DFT results

1. FeSSe (Pmn2_1, No. 31): DFT-HSE06 calculated minimum vertical band gap 2.520 eV
2. LaSi3 (Cmcm, No. 63): DFT-r2SCAN distance between nearest silicon atoms 2.33 Å, shortest La–Si distance 3.08 Å
3. BaF4K2 (100) (I4_1/amd, No. 141): DFT-r2SCAN surface energy 0.4 J/m2
4. GeNb3S6 (P6_3/mcm, No. 193), hole transport: HSE06 + spin-orbit coupling 300 K Seebeck coefficient when doped to 1e+18 carriers per cubic centimeter 10 μV K⁻¹, 300 K Seebeck coefficient when doped to 1e+19 carriers per cubic centimeter 10 μV K⁻¹, 300 K Seebeck coefficient when doped to 1e+20 carriers per cubic centimeter 10 μV K⁻¹, 300 K Seebeck coefficient when doped to 1e+21 carriers per cubic centimeter 8 μV K⁻¹
5. TaIr4Al5 (P4/mmm), (110) surface, 8.3 Å film: DFT-PBEsol average DOS within approximately ±0.2 eV of the Fermi level 0.409 states/eV per atom
6. Cl4LiTl (C2/m, No. 12): r2SCAN+rVV10 shear modulus of elasticity 10.0 GPa, Young's modulus 25.4 GPa, transverse contraction ratio 0.27, density ρ 4.11 g/cm3, incompressibility K 17.4 GPa, universal elastic anisotropy (A_U) 1.3
7. Hf2CoRh (P4/mmm): DFT-r2SCAN C11 230 GPa, C12 153 GPa, C13 122 GPa, C33 282 GPa, C44 71.9 GPa, C66 71.1 GPa
8. defect chalcopyrite zinc gallium telluride (I-4, No. 82), lithium at the zinc position (LiZn), in the growth regime where the defect forms most readily: r2SCAN+rVV10 with HSE06 band edges formation energy with the Fermi level at midgap -0.03 eV